Simulation summary

* Li2ZrS3 [C2/m, no. 12]: r²SCAN volume 18.0 Å3/atom